Computed values

Within r²SCAN, Ca5Ge3F (I4/mcm) is found to have a cell volume V (36 atoms) of 865.1 Å³ and a volume per atom of 24.03 Å³. C10O10Mn2 (C2/c) was studied in rVV10, where its cell volume V equals 1308 Å³ and its number of atoms in the cell equals 88. Within GGA-PBE, delafossite CuLaO<sub>2</sub> is found to have a cell volume V (hexagonal axes) of 220.4 Å³, a number of atoms in the cell of 12 and a volume per atom of 18.37 Å³. Within r²SCAN, CaZn2Sb2 (P-3m1) is found to have a cell volume V (Z = 1) of 127.4 Å³. Within r²SCAN, Ag<sub>5</sub>Ca<sub>5</sub>Zn<sub>2</sub> (C2/m, monoclinic) is found to have a cell volume V of 593.8 Å³, a number of formula units Z of 2 and a volume per atom of 24.74 Å³. Ag<sub>4</sub>Br (Cmcm, orthorhombic) was studied in rev-vdW-DF2, where its cell volume V (20 atoms) equals 415.8 Å³. Within r²SCAN+rVV10, Cs3Np2ZrSe6 (C2/m) is found to have a cell volume V (24 atoms) of 767.0 Å³. Within GGA-PBEsol, Al<sub>3</sub>Hf<sub>4</sub> (P6/mmm, hexagonal) is found to have a cell volume V of 130.7 Å³, a number of atoms in the cell of 7 and a volume per atom of 18.67 Å³. Heusler AgAuZn<sub>2</sub> was studied in vdW-DF-cx, where its cell volume V equals 246.0 Å³ and its number of atoms in the cell equals 16. Within DFT-LDA, AlGa<sub>2</sub>P<sub>3</sub> (P3m1, trigonal) is found to have a cell volume V of 120.5 Å³ and a number of formula units Z of 1. IInPSc (P4mm, tetragonal) was studied in rev-vdW-DF2, where its cell volume V (Z = 1) equals 119.9 Å³ and its volume per atom equals 29.97 Å³. Within r²SCAN, Al<sub>3</sub>Rh<sub>2</sub>Ti (P4/mmm, tetragonal) is found to have a cell volume V of 85.32 Å³ and a number of atoms in the cell of 6.